Simulation summary

Compound & Symmetry & Theory & Result \\
\hline
YPd2GaSi (yttrium palladium gallium silicide) & No. 129 & DFT (r2SCAN) & average Y Bader charge 1.80 e; average Pd Bader charge -1.11 e; average Ga Bader charge 0.14 e; average Si Bader charge 0.28 e \\
Cs2SnBr2F4 & No. 139 & r2SCAN+rVV10 & average Cs Bader charge 0.90 e; average Sn Bader charge 2.50 e; average Br Bader charge -0.58 e; average F Bader charge -0.78 e \\
KCoMoCl6 (potassium cobalt molybdenum chloride) & No. 5 & r2SCAN+U+rVV10 & average K Bader charge 0.88 e; average Co Bader charge 1.28 e; average Mo Bader charge 1.76 e; average Cl Bader charge -0.65 e \\
Ba-Sr-Ca compound Ba2Sr2Ca3 & No. 166 & DFT (r2SCAN) & average Ba Bader charge 0.43 e; average Sr Bader charge 0.83 e; average Ca Bader charge -0.82 e \\
AgAuCl2 (silver gold chloride) & No. 12 & r2SCAN+rVV10 & average Ag Bader charge 0.58 e; average Au Bader charge 0.29 e; average Cl Bader charge -0.43 e \\
Tl5SeBr2F & No. 36 & r2SCAN+rVV10 & average Tl Bader charge 0.61 e; average Se Bader charge -0.91 e; average Br Bader charge -0.66 e; average F Bader charge -0.80 e \\
Pb3BrCl5 & No. 12 & r2SCAN+rVV10 & average Pb Bader charge 1.34 e; average Br Bader charge -0.61 e; average Cl Bader charge -0.68 e \\
TiIrGe (titanium iridium germanide) & No. 62 & DFT (r2SCAN) & average Ti Bader charge 1.49 e; average Ir Bader charge -1.33 e; average Ge Bader charge -0.16 e \\
Nb-Co-Al compound NbCoAl & No. 189 & DFT (r2SCAN) & average Nb Bader charge 0.86 e; average Co Bader charge -2.16 e; average Al Bader charge 1.30 e \\
Gd2I5 & P21/m & r2SCAN+rVV10 & average Gd Bader charge 1.66 e; average I Bader charge -0.67 e \\
Ca4Au5Sn3 & Cm & DFT (r2SCAN) & average Ca Bader charge 1.44 e; average Au Bader charge -1.04 e; average Sn Bader charge -0.18 e \\
C11H8IN3O & No. 2 & r2SCAN+rVV10 & average C Bader charge 0.35 e; average H Bader charge 0.14 e; average O Bader charge -1.22 e; average N Bader charge -1.30 e; average I Bader charge 0.12 e \\
SrRhF5 (strontium rhodium fluoride) & No. 14 & DFT (r2SCAN) & average Sr Bader charge 1.76 e; average Rh Bader charge 1.68 e; average F Bader charge -0.69 e \\
SrPd4O8 (strontium palladium oxide) & No. 166 & DFT (r2SCAN) & average Sr Bader charge 1.69 e; average Pd Bader charge 1.36 e; average O Bader charge -0.89 e \\
Cd2SbBr & I-42d & r2SCAN+rVV10 & average Cd Bader charge 0.53 e; average Sb Bader charge -0.46 e; average Br Bader charge -0.61 e \\
CrI2Br & No. 12 & r2SCAN+U+rVV10 & average Cr Bader charge 1.32 e; average I Bader charge -0.39 e; average Br Bader charge -0.54 e \\